Calculated properties

Within PET-OMAD-S+D3(BJ) (machine-learned potential), GaAlN2 (R3m) is found to have a volume per atom of 10.7 Å³ per atom.